Simulation summary

crystal  symmetry  method  result
ordered Zr$_{0.5}$Ti$_{0.5}$Fe$_2$  F$\bar{4}$3m  SevenNet-0 (machine-learned potential)  cell volume V (24 atoms) 331.8 Å³; volume per atom 13.82 Å³
VNi$_3$P$_3$  Pmn2$_1$  r2SCAN+rVV10  cell volume V (Z = 2) 170.5 Å³
β-ZrSi  Cmcm  PBE  cell volume V 141.7 Å³; number of formula units Z 4; volume per atom 17.72 Å³
ZrNbN$_2$  P$\bar{6}$m2  PET-OMat-S (machine-learned potential)  cell volume V (Z = 1) 45.83 Å³
BaBiNpO$_2$  P1  r2SCAN+rVV10  cell volume V (20 atoms) 511.0 Å³; volume per atom 25.55 Å³
Ag2ZnSiSSe3  Cm  BEEF-vdW  cell volume V (16 atoms) 392.5 Å³
P$_2$Te$_2$S  R$\bar{3}$m  HSE06+D3  cell volume V (hexagonal axes, 15 atoms) 320.4 Å³; volume per atom 21.36 Å³
TcICl3  Cc  r2SCAN+rVV10  cell volume V 562.6 Å³; number of atoms in the cell 20; volume per atom 28.13 Å³
Pd3CoPtNi5  Pm  PBEsol  cell volume V (Z = 1) 122.7 Å³
Ru2Ir2BeSi2  Pnma  r2SCAN  cell volume V 346.1 Å³; number of atoms in the cell 28; volume per atom 12.36 Å³
Mg$_4$CoNiO$_6$  C2/m  r2SCAN  cell volume V (Z = 2) 222.9 Å³; volume per atom 9.289 Å³
LaGdIn$_6$  P4/mmm  r2SCAN  cell volume V 207.8 Å³; number of formula units Z 1
BiTe$_2$Cl$_4$  P$\bar{1}$  HSE06+D3  cell volume V 478.6 Å³; number of atoms in the cell 14; volume per atom 34.18 Å³
AgPtAu6  I4/mmm  r2SCAN  cell volume V 275.5 Å³; number of formula units Z 2; volume per atom 17.22 Å³
Mg$_5$B$_2$  C2/c  r2SCAN  cell volume V (28 atoms) 454.2 Å³; volume per atom 16.22 Å³
In$_2$Te$_3$Se$_2$  Cc  r2SCAN  cell volume V (28 atoms) 962.1 Å³; volume per atom 34.36 Å³